When ZnCr2Se4 (Fd-3m) is measured, the ordered moment is 3 μB (for Cr, 4.2 K). r²SCAN+rVV10 gives spinel ZnCr$_2$Se$_4$ a Cr spin moment of 2.90 μB. optB86b-vdW predicts that C15 ZrCr$_2$ has a Cr spin moment of 0.00 μB. As measured, CrS (C2/c) has an ordered moment of 3.4 μB (for Cr, 77 K). vdW-DF2 gives chromium(II) sulfide (C2/c, no. 15) a Cr spin moment of 3.26 μB.